Compound; Symmetry; Case; Theory; Remark; Result
YTiSbO6; P312; -; r2SCAN meta-GGA; -; "vibrational entropy (50 K) 9.0 J/(mol K); vibrational entropy (100 K) 36.0 J/(mol K); vibrational entropy (200 K) 100.8 J/(mol K); vibrational entropy (298 K) 160.2 J/(mol K); vibrational entropy (600 K) 293.4 J/(mol K); vibrational entropy (1000 K) 402.3 J/(mol K)"
WNi3P5; P2_1/m; -; PET-MAD, harmonic, at constant volume, on a structure that the potential relaxed and DFT didn't; -; harmonic heat capacity at 298 K by a learned potential 195.3 J/(mol K)
YRhIn2; Cmcm; -; PBEsol+DMFT; -; electronic heat capacity coefficient γ 6.704 mJ/(mol K²)
Zr6PtSe2; P-62m; -; r2SCAN meta-GGA; -; "energy above hull 50 meV/atom; cohesive energy 5.92 eV/atom; states at Fermi level 0.41 per eV per atom; unenhanced Sommerfeld coefficient 8.64 mJ/(mol K²); density 8.23 g/cm³; formation energy with spin-orbit coupling -0.932 eV/atom"
KPrTe2; R-3m; -; r2SCAN+rVV10; -; "vibrational entropy (50 K) 32.0 J/(mol K); vibrational entropy (100 K) 80.8 J/(mol K); vibrational entropy (200 K) 143.6 J/(mol K); vibrational entropy (298 K) 182.4 J/(mol K); vibrational entropy (600 K) 251.2 J/(mol K); vibrational entropy (1000 K) 302.0 J/(mol K)"
LiSr2Ge3; Fmmm; -; r2SCAN meta-GGA; -; "energy above hull 0.0 meV/atom; cohesive energy 3.45 eV/atom; states at Fermi level 0.18 per eV per atom; unenhanced Sommerfeld coefficient 2.52 mJ/(mol K²); density 4.43 g/cm³"
Sr2Ir2Ga; C2/c; -; r2SCAN meta-GGA; -; "energy above hull 7 meV/atom; cohesive energy 4.64 eV/atom; states at Fermi level 0.47 per eV per atom; unenhanced Sommerfeld coefficient 5.50 mJ/(mol K²); density 9.08 g/cm³; formation energy with spin-orbit coupling -0.480 eV/atom"
La2Co2In; Cmmm; -; r2SCAN meta-GGA; -; "energy above hull 61 meV/atom; cohesive energy 4.19 eV/atom; states at Fermi level 0.47 per eV per atom; unenhanced Sommerfeld coefficient 5.60 mJ/(mol K²); density 7.05 g/cm³"
Sc2SbSe; Pnma; -; r2SCAN meta-GGA; -; "energy above hull 0.0 meV/atom; cohesive energy 4.78 eV/atom; states at Fermi level 0.43 per eV per atom; unenhanced Sommerfeld coefficient 4.04 mJ/(mol K²); density 5.16 g/cm³; formation energy with spin-orbit coupling -1.493 eV/atom"
Co2ZnSi; Cmmm; -; PBEsol+DMFT; -; electronic heat capacity coefficient γ 7.700 mJ/(mol K²)
amorphous Si53H26N11C10 at 2.254 g/cm³; -; -; r2SCAN+rVV10; "a learned potential made the glass; the alloy has partly unmixed"; "vibrational entropy at 300 K 1.60 k_B per atom; zero-point energy 129 meV/atom"
Hf3Ni2RhAl3; P-62m; -; r2SCAN meta-GGA; -; "energy above hull 27 meV/atom; cohesive energy 5.68 eV/atom; states at Fermi level 0.49 per eV per atom; unenhanced Sommerfeld coefficient 10.26 mJ/(mol K²); density 9.66 g/cm³; formation energy with spin-orbit coupling -0.730 eV/atom"
La2IrZn3Ga4; P-4m2; -; r2SCAN meta-GGA; -; "energy above hull 68 meV/atom; cohesive energy 3.66 eV/atom; states at Fermi level 0.49 per eV per atom; unenhanced Sommerfeld coefficient 11.6 mJ/(mol K²); density 8.14 g/cm³; formation energy with spin-orbit coupling -0.587 eV/atom"
PtPd2; P-3m1; biaxially strained by +1% in the (0001) plane; PBEsol+DMFT; -; electronic heat capacity coefficient γ 11.913 mJ/(mol K²)
amorphous Ge43Te38Se19; -; -; r2SCAN+rVV10; a learned potential made the glass; "vibrational entropy at 300 K 5.28 k_B per atom; zero-point energy 22.9 meV/atom"
Tl2Co3AcF12; R-3; -; r2SCAN+U; -; "energy above hull 54 meV/atom; states at Fermi level 0.25 per eV per atom; unenhanced Sommerfeld coefficient 10.6 mJ/(mol K²); density 6.30 g/cm³; formation energy with spin-orbit coupling -2.684 eV/atom"
TaCo6Ti5; Cmmm; -; PBEsol+DMFT; -; electronic heat capacity coefficient γ 73.93 mJ/(mol K²)
orthorhombic tungsten semicarbide (W2C); -; -; PBEsol+DMFT at 600 K with a fixed double counting; -; "magnetic ions' share of the states at the poorer edge of the gap by DMFT, taken as 0 if there is no gap or a wide band sets it 0.00 %; electronic heat capacity coefficient by DMFT 3.69 mJ/(mol K²)"
Sr2CaPt; Pnma; -; r2SCAN meta-GGA; -; "energy above hull 33 meV/atom; cohesive energy 3.41 eV/atom; states at Fermi level 0.61 per eV per atom; unenhanced Sommerfeld coefficient 5.72 mJ/(mol K²); density 4.81 g/cm³; formation energy with spin-orbit coupling -0.544 eV/atom"
Np3Te4; I-43d; -; r2SCAN+rVV10; -; "energy above hull 0.0 meV/atom; cohesive energy 4.89 eV/atom; states at Fermi level 0.56 per eV per atom; unenhanced Sommerfeld coefficient 9.24 mJ/(mol K²); density 9.63 g/cm³; formation energy with spin-orbit coupling -1.244 eV/atom"
Mn2AlB2 MAB phase; Cmmm; -1.2% biaxial strain in the (100) plane; PBEsol+DMFT; -; electronic heat capacity coefficient γ 14.470 mJ/(mol K²)
Y4PTeS2; P2/m; -; r2SCAN meta-GGA; -; "energy above hull 60 meV/atom; cohesive energy 5.49 eV/atom; states at Fermi level 0.36 per eV per atom; unenhanced Sommerfeld coefficient 6.72 mJ/(mol K²); density 5.08 g/cm³; formation energy with spin-orbit coupling -1.987 eV/atom"
Mg6ZnIn; P4/mmm; -; r2SCAN meta-GGA; -; "energy above hull 34 meV/atom; cohesive energy 1.82 eV/atom; states at Fermi level 0.38 per eV per atom; unenhanced Sommerfeld coefficient 7.12 mJ/(mol K²); density 3.22 g/cm³"
Co3Ru7; C2/m; -; PBEsol+DMFT; -; electronic heat capacity coefficient γ 33.40 mJ/(mol K²)